Computed values

With AMSET without the carriers' screening of phonons (r²SCAN's bands fitted to HSE06's, with spin-orbit coupling), we obtain for Ag3 Ge3 P6 Sn2 (I-43m, #217) (temperature: 900, bands: hse06, carriers: electrons, doping: 19) a S (AMSET, ne = 10¹⁹ cm⁻³, T = 900 K) of -243 μV K⁻¹.